Computed values

- cubic CuIr2S4: DFT (r2SCAN) partial DOS of Cu 3d states at EF per eV and Cu atom 0.52, partial DOS of Ir 5d states at EF per eV and Ir atom 0.69, partial DOS of S 3p states at EF per eV and S atom 0.47
- Zr-Rh-Pd compound Zr4RhPd (Cmmm): DFT (r2SCAN) partial DOS of Zr 4d states at EF per eV and Zr atom 0.64, partial DOS of Rh 4d states at EF per eV and Rh atom 0.37, partial DOS of Pd 4d states at EF per eV and Pd atom 0.23
- Sr-Cu-Al compound SrCu3Al5 (Cmcm): DFT (r2SCAN) partial DOS of Sr 4d states at EF per eV and Sr atom 0.43, partial DOS of Cu 3d states at EF per eV and Cu atom 0.073, partial DOS of Al 3p states at EF per eV and Al atom 0.30
- tantalum sulfide Ta6S (P-1): DFT (r2SCAN) partial DOS of Ta 5d states at EF per eV and Ta atom 0.50, partial DOS of S 3p states at EF per eV and S atom 0.060
- Ti4GaC2Se (P-6m2): DFT (r2SCAN) partial DOS of Ti 3d states at EF per eV and Ti atom 0.44, partial DOS of Ga 4s states at EF per eV and Ga atom 0.021, partial DOS of Ga 4p states at EF per eV and Ga atom 0.13, partial DOS of C 2p states at EF per eV and C atom 0.023, partial DOS of Se 4p states at EF per eV and Se atom 0.031
- S2Sc4Te (Cmcm): DFT (r2SCAN) partial DOS of Sc 3d states at EF per eV and Sc atom 0.88, partial DOS of Te 5s states at EF per eV and Te atom 0.010, partial DOS of Te 5p states at EF per eV and Te atom 0.065, partial DOS of S 3p states at EF per eV and S atom 0.050
- Ag2AsSe5 (P1): r2SCAN+rVV10 partial DOS of Ag 4d states at EF per eV and Ag atom 0.26, partial DOS of As 4s states at EF per eV and As atom 0.018, partial DOS of As 4p states at EF per eV and As atom 0.067, partial DOS of Se 4p states at EF per eV and Se atom 0.57
- ordered Y2ZnIn0.5Al0.5 (R-3m): DFT (r2SCAN) partial DOS of Y 4d states at EF per eV and Y atom 0.92, partial DOS of Zn 3d states at EF per eV and Zn atom 0.012, partial DOS of In 5s states at EF per eV and In atom 0.022, partial DOS of In 5p states at EF per eV and In atom 0.083, partial DOS of Al 3p states at EF per eV and Al atom 0.082
- Ag-Zn compound Ag3Zn7 (C2/m): DFT (r2SCAN) partial DOS of Ag 4d states at EF per eV and Ag atom 0.034, partial DOS of Zn 3d states at EF per eV and Zn atom 0.004
- Sr-Ti-Ta-Ir compound SrTiTaIr2 (I-4m2): DFT (r2SCAN) partial DOS of Sr 4d states at EF per eV and Sr atom 0.46, partial DOS of Ti 3d states at EF per eV and Ti atom 1.07, partial DOS of Ta 5d states at EF per eV and Ta atom 0.95, partial DOS of Ir 5d states at EF per eV and Ir atom 0.22
- Sr-Pd-Ga compound Sr3Pd2Ga (Pnma): DFT (r2SCAN) partial DOS of Sr 4d states at EF per eV and Sr atom 0.54, partial DOS of Pd 4d states at EF per eV and Pd atom 0.15, partial DOS of Ga 4s states at EF per eV and Ga atom 0.050, partial DOS of Ga 4p states at EF per eV and Ga atom 1.02
- α-Ce2S3: DFT (r2SCAN) partial DOS of Ce 5d states at EF per eV and Ce atom 0.013, partial DOS of Ce 4f states at EF per eV and Ce atom 0.46, partial DOS of S 3p states at EF per eV and S atom 0.004
- strontium magnesium germanide SrMg4Ge2 (P42/mnm): DFT (r2SCAN) partial DOS of Sr 4d states at EF per eV and Sr atom 0.54, partial DOS of Ge 4s states at EF per eV and Ge atom 0.029, partial DOS of Ge 4p states at EF per eV and Ge atom 0.27
- Y-Mn-Ir compound YMnIr (Imma): DFT (r2SCAN) partial DOS of Y 4d states at EF per eV and Y atom 0.65, partial DOS of Mn 3d states at EF per eV and Mn atom 0.56, partial DOS of Ir 5d states at EF per eV and Ir atom 0.29
- niobium gallium carbide Nb4Ga2C (Fd-3m): DFT (r2SCAN) partial DOS of Nb 4d states at EF per eV and Nb atom 0.47, partial DOS of Ga 4s states at EF per eV and Ga atom 0.010, partial DOS of Ga 4p states at EF per eV and Ga atom 0.076, partial DOS of C 2p states at EF per eV and C atom 0.10
- Y-Zr-Co compound YZr3Co8 (R3m): DFT (r2SCAN) partial DOS of Y 4d states at EF per eV and Y atom 0.31, partial DOS of Zr 4d states at EF per eV and Zr atom 0.51, partial DOS of Co 3d states at EF per eV and Co atom 0.46
- Y-Sc-Zn compound YSc2Zn2 (Cmcm): DFT (r2SCAN) partial DOS of Y 4d states at EF per eV and Y atom 1.20, partial DOS of Sc 3d states at EF per eV and Sc atom 1.29, partial DOS of Zn 3d states at EF per eV and Zn atom 0.021
- strontium cobalt iron oxide Sr2CoFeO6 (Cmmm): r2SCAN+U partial DOS of Sr 4d states at EF per eV and Sr atom 0.004, partial DOS of Co 3d states at EF per eV and Co atom 0.12, partial DOS of Fe 3d states at EF per eV and Fe atom 0.11, partial DOS of O 2p states at EF per eV and O atom 0.21
- La2Pt4GeAs3 (P-4m2): DFT (r2SCAN) partial DOS of La 5d states at EF per eV and La atom 0.34, partial DOS of La 4f states at EF per eV and La atom 0.084, partial DOS of Pt 5d states at EF per eV and Pt atom 0.29, partial DOS of Ge 4s states at EF per eV and Ge atom 0.075, partial DOS of Ge 4p states at EF per eV and Ge atom 0.31, partial DOS of As 4s states at EF per eV and As atom 0.052
- ordered ZrAgGe0.5Si0.5As (P-4m2): DFT (r2SCAN) partial DOS of As 4p states at EF per eV and As atom 0.11
- AsCr4GeN2 (P-6m2): DFT (r2SCAN) partial DOS of Cr 3d states at EF per eV and Cr atom 0.20, partial DOS of Ge 4s states at EF per eV and Ge atom 0.011, partial DOS of Ge 4p states at EF per eV and Ge atom 0.19, partial DOS of As 4s states at EF per eV and As atom 0.003, partial DOS of As 4p states at EF per eV and As atom 0.084, partial DOS of N 2p states at EF per eV and N atom 0.038
- MoNiRu (P21/m): DFT (r2SCAN) partial DOS of Mo 4d states at EF per eV and Mo atom 0.75, partial DOS of Ni 3d states at EF per eV and Ni atom 0.71, partial DOS of Ru 4d states at EF per eV and Ru atom 0.63
- Zr-Co-Ni-In compound ZrCoNiIn (F-43m): DFT (r2SCAN) partial DOS of Zr 4d states at EF per eV and Zr atom 0.36, partial DOS of Co 3d states at EF per eV and Co atom 0.091, partial DOS of Ni 3d states at EF per eV and Ni atom 0.19, partial DOS of In 5s states at EF per eV and In atom 0.006, partial DOS of In 5p states at EF per eV and In atom 0.13
- magnesium platinum silicide MgPtSi (Pnma): DFT (r2SCAN) partial DOS of Pt 5d states at EF per eV and Pt atom 0.18, partial DOS of Si 3p states at EF per eV and Si atom 0.38
- lanthanum europium platinum germanide LaEuPt2Ge4 (Amm2): DFT (r2SCAN) partial DOS of Ge 4p states at EF per eV and Ge atom 0.31
- Nb-V-W-Mo compound NbVW4Mo2 (P-4m2): DFT (r2SCAN) partial DOS of Nb 4d states at EF per eV and Nb atom 0.25, partial DOS of V 3d states at EF per eV and V atom 0.41, partial DOS of W 5d states at EF per eV and W atom 0.30, partial DOS of Mo 4d states at EF per eV and Mo atom 0.38
- Y-Cu-Ga compound Y3CuGa12 (P4/mmm): DFT (r2SCAN) partial DOS of Y 4d states at EF per eV and Y atom 0.37, partial DOS of Cu 3d states at EF per eV and Cu atom 0.086, partial DOS of Ga 4s states at EF per eV and Ga atom 0.072, partial DOS of Ga 4p states at EF per eV and Ga atom 0.19
- MgMn4Rh5 (P4/mmm): DFT (r2SCAN) partial DOS of Mn 3d states at EF per eV and Mn atom 0.53, partial DOS of Rh 4d states at EF per eV and Rh atom 0.78
- manganese niobium sulfide MnNb3S6 (P6322): DFT (r2SCAN) partial DOS of Mn 3d states at EF per eV and Mn atom 0.21, partial DOS of Nb 4d states at EF per eV and Nb atom 0.76, partial DOS of S 3p states at EF per eV and S atom 0.11
- La-Rh-Ir-Ga compound La2RhIrGa (P4/nmm): DFT (r2SCAN) partial DOS of La 5d states at EF per eV and La atom 0.51, partial DOS of La 4f states at EF per eV and La atom 0.039, partial DOS of Rh 4d states at EF per eV and Rh atom 0.19, partial DOS of Ir 5d states at EF per eV and Ir atom 0.13, partial DOS of Ga 4s states at EF per eV and Ga atom 0.020, partial DOS of Ga 4p states at EF per eV and Ga atom 0.38
- calcium yttrium manganese germanide CaYMn4Ge4 (P4/mmm): DFT (r2SCAN) partial DOS of Ca 3d states at EF per eV and Ca atom 0.10, partial DOS of Y 4d states at EF per eV and Y atom 0.31, partial DOS of Mn 3d states at EF per eV and Mn atom 0.38, partial DOS of Ge 4s states at EF per eV and Ge atom 0.013, partial DOS of Ge 4p states at EF per eV and Ge atom 0.15
- LaPPd2Si (I4mm): DFT (r2SCAN) partial DOS of La 5d states at EF per eV and La atom 0.45, partial DOS of La 4f states at EF per eV and La atom 0.083, partial DOS of Pd 4d states at EF per eV and Pd atom 0.27, partial DOS of Si 3p states at EF per eV and Si atom 0.42, partial DOS of P 3p states at EF per eV and P atom 0.18